r2SCAN+rVV10 predicts that tetragonal CuAcSb2 [#129] has a N_6d(EF) of Ac in states/(eV·Ac atom) of 0.21, a N_5f(EF) of Ac in states/(eV·Ac atom) of 0.085, a N_3d(EF) of Cu in states/(eV·Cu atom) of 0.11, a N_5s(EF) of Sb in states/(eV·Sb atom) of 0.023 and a N_5p(EF) of Sb in states/(eV·Sb atom) of 0.32. r²SCAN gives tetragonal In3Pd4Y [#123] an ε2 at 3 eV excluding the intraband (Drude) term of 9.0 and an ε2 at 5 eV excluding the intraband (Drude) term of 6.0.